DFT results

Compound, Space group, Theory, Result
K₂BaHgAs₂, Pmc2₁, r2SCAN+rVV10, volume of the conventional unit cell (Z = 2) 372.0 Å³; volume per atom 31.00 Å³
(NH₄)₄(UO₂)₂(C₂O₄)₃(SCN)₂·2H₂O, P-1, r2SCAN+rVV10, conventional cell volume 583.5 Å³; number of atoms in the cell 56
LaRuCrSi2, I-4m2, r2SCAN, unit cell volume 180.1 Å³; number of formula units Z 2
Ag4Mg8Al3CrTe16, P-4m2, r2SCAN, volume of the conventional unit cell 1032 Å³; number of atoms in the cell 32
fcc Al, -, vdW-DF-C09, cell volume V 66.47 Å³; number of atoms in the cell 4; volume per atom 16.62 Å³
Sc2CdSi2, P4/mbm, PET-OMAD-S (machine-learned potential), volume of the unit cell 179.6 Å³; number of atoms in the cell 10
Pt2Pd2GeSi3, Pm, PBEsol, volume of the conventional unit cell 120.3 Å³; number of formula units Z 1
Sn5S2Se4Te4, P3m1, r2SCAN+rVV10, cell volume (15 atoms) 421.5 Å³
Ru₂P₃N, Pm, MACE-MPA-0 (machine-learned potential), volume of the conventional unit cell (6 atoms) 79.98 Å³
Hg₂SeS, P-4m2, PET-OMAD-S (machine-learned potential), unit cell volume 108.1 Å³; number of formula units Z 1
ZnMnO3, R-3, optPBE-vdW, "volume of the unit cell (hexagonal axes, Z = 6) 304.4 Å³"
DyHf₄Ru₅, R-3m, r2SCAN, "cell volume (hexagonal axes, Z = 3) 519.0 Å³"
TiMoN₂, P-6m2, PBEsol, volume of the unit cell (Z = 1) 38.09 Å³
CaSO₄, I-42m, r2SCAN, unit-cell volume 150.4 Å³; number of atoms in the cell 12
ScV₂Ga₄, I4/mmm, r2SCAN, unit cell volume 214.2 Å³; number of formula units Z 2; volume per atom 15.30 Å³
L21 Pd₂HfAl, -, OFR2, cell volume V (Z = 4) 256.5 Å³
K₂RuZnC₆N₆, Fm-3m, MACE-MPA-0 (machine-learned potential), volume of the conventional unit cell (Z = 4) 1200 Å³; volume per atom 18.75 Å³
CaMn₃Br₈, R-3m, r2SCAN+U+rVV10, cell volume V (hexagonal axes) 1016 Å³; number of formula units Z 3
cubic ZrO2, Fm-3m, MACE-MPA-0 (machine-learned potential), unit cell volume (12 atoms) 137.2 Å³
NaLa₂AgSe₄, P2/m, r2SCAN+rVV10, conventional cell volume 213.8 Å³; number of atoms in the cell 8
Ti4CoIr3Ge4, Pm, r2SCAN, unit cell volume (Z = 1) 178.0 Å³
Ti2CuHg, P4/mmm, HSE06, cell volume (4 atoms) 64.91 Å³; volume per atom 16.23 Å³
Sc3ZrMo4C8, P-3m1, PBEsol, unit-cell volume (16 atoms) 174.9 Å³
Y2GaN3, R3, PBEsol, unit cell volume (hexagonal axes) 547.0 Å³; number of formula units Z 6